Simulation summary

Within HISS, a (100) slab of NiAu$_{2}$In (I4/mmm) (4.0-Å-thick slab) (remark: doubtful: it includes the strain energy of another functional's geometry) is found to have a surface energy of 1.04 J/m2. Holes in alpha-thorium pyrophosphate was studied in r2SCAN with spin–orbit coupling (remark: The holes are so heavy that they may hop rather than move in bands, which the calculation assumes), where its highest power factor over relaxation time (300 K) equals 6.2 ×10¹⁰ W/(m K² s), its highest power factor over relaxation time (600 K) equals 5.9 ×10¹⁰ W/(m K² s) and its highest power factor over relaxation time (900 K) equals 6.0 ×10¹⁰ W/(m K² s). Within r²SCAN, Hf$_{3}$Rh$_{2}$Ga$_{3}$ (P$\bar{6}$2m) is found to have an electrons per atom (filled shells, Hf 5d) of 2.9, a band centre from the Fermi level (filled shells, Hf 5d) of -2.77 eV, an electrons per atom (filled shells, Rh 4d) of 8.3, a band centre from the Fermi level (filled shells, Rh 4d) of -3.28 eV, an electrons per atom (filled shells, Ga 4s) of 1.1 and a band centre from the Fermi level (filled shells, Ga 4s) of -6.62 eV. Ba4ONF2 (P2/m) was studied in r²SCAN, where its formation energy equals -2.41 eV/atom. Within HSE06, I-42d MgGeAs2(001) on F-43m CdS(100) (remark: not checked against measurements) is found to have a valence offset (film less substrate) of 1.02 eV and a conduction offset (film less substrate) of 0.44 eV. Mg substituting for Ti in Be12Ti (I4/mmm) (1 in 4) was studied in PET-MAD-S 1.6 (machine-learned potential), where its substitution energy equals 2.28 eV. Zr6NbAu5 (Cmmm) was studied in r²SCAN, where its formation energy equals -0.43 eV/atom. Within LDA, Al$_{2}$C$_{3}$ (C2/m) is found to have a density of states within about 0.2 eV of the Fermi level of 0.218 states/eV per atom. Within HISS+SOC, a (100) slab of Mg$_{2}$ZnSSe$_{2}$ (Cmc2$_{1}$) (12.3-Å-thick slab) is found to have a calculated band gap of 4.01 eV. Al$_{2}$TeSe$_{4}$ (I4/m) was studied in HSE06+D3, where its calculated least direct gap equals 2.60 eV, its calculated band gap with spin-orbit coupling equals 2.11 eV, its density equals 4.91 g/cm³ and its energy above competing phases equals 13 meV/atom. Within r2SCAN+U, MgAlCrO$_{4}$ spinel (Imma) is found to have a percent change of axes for 1 percent of volume (a) of 0.36, a percent change of axes for 1 percent of volume (b) of 0.37 and a percent change of axes for 1 percent of volume (c) of 0.27. Within r²SCAN, the 193Ir Mössbauer spectrum of Ca$_{8}$Rh$_{2}$Ir (Cm) is found to have an isomer shift against Ir metal (Ir) of 2.40 mm/s.